DFT results

When Mg₆AlSn in P4/mmm is calculated with r²SCAN, the interband ε2 (0.5 eV) is 49, the interband ε2 (0.75 eV) is 21, the interband ε2 (1 eV) is 51, the interband ε2 (1.25 eV) is 43, the interband ε2 (1.5 eV) is 38 and the interband ε2 (2 eV) is 28.
We ran r²SCAN on Mg₂HfAl₅ in I4/mmm and found that its interband ε2 (3 eV) is 25 and its interband ε2 (5 eV) is 5.1.
We ran r²SCAN on SrIr2GaGe in P4/nmm and found that its interband ε2 (0.5 eV) is 38, its interband ε2 (0.75 eV) is 52, its interband ε2 (1 eV) is 32, its interband ε2 (1.25 eV) is 23, its interband ε2 (1.5 eV) is 21 and its interband ε2 (2 eV) is 20.
We ran r²SCAN on TiCoIn in P6̄2m and found that its interband ε2 (3 eV) is 16 and its interband ε2 (5 eV) is 8.0.
When SrIr₂SiAs in I4mm is calculated with r²SCAN, the interband ε2 (0.5 eV) is 13, the interband ε2 (0.75 eV) is 31, the interband ε2 (1 eV) is 23, the interband ε2 (1.25 eV) is 16, the interband ε2 (1.5 eV) is 15 and the interband ε2 (2 eV) is 16.
When LaScAg₂Sn₂ in P3m1 is calculated with r²SCAN, the interband ε2 (0.5 eV) is 16, the interband ε2 (0.75 eV) is 18, the interband ε2 (1 eV) is 19, the interband ε2 (1.25 eV) is 31, the interband ε2 (1.5 eV) is 29 and the interband ε2 (2 eV) is 20.
We ran r²SCAN on La₂Cu₄InAl₃ in P4̄m2 and found that its interband ε2 (3 eV) is 7.9 and its interband ε2 (5 eV) is 8.7.
We ran r²SCAN on Ba4PdAu3 in Pmm2 and found that its interband ε2 (3 eV) is 7.2 and its interband ε2 (5 eV) is 4.8.
When La₃CuAl₄ in Pmmn is calculated with r²SCAN, the interband ε2 (0.5 eV) is 50, the interband ε2 (0.75 eV) is 45, the interband ε2 (1 eV) is 36, the interband ε2 (1.25 eV) is 36, the interband ε2 (1.5 eV) is 30 and the interband ε2 (2 eV) is 22.
We ran r²SCAN on CrFe₇ in Fm3̄m and found that its interband ε2 (3 eV) is 15 and its interband ε2 (5 eV) is 7.2.
When C15 TiFe₂ is calculated with r²SCAN, the interband ε2 (3 eV) is 17 and the interband ε2 (5 eV) is 7.6.
We ran r²SCAN on Nb₂Pd₉Au in P4/mmm and found that its interband ε2 (3 eV) is 25 and its interband ε2 (5 eV) is 6.6.